| compound | symmetry | functional | hole effective mass m_h* harmonically averaged over directions [m0] | isotropic shear modulus μ (Hill approximation) [GPa] | VRH-averaged elastic modulus E [GPa] | ν_H | polycrystalline longitudinal sound velocity [km/s] |
|---|---|---|---|---|---|---|---|
| ordered ZnS₀.₇₅Te₀.₂₅ | Pm | DFT-PBEsol | 0.308 | 30.16 | 78.89 | 0.308 | 4.782 |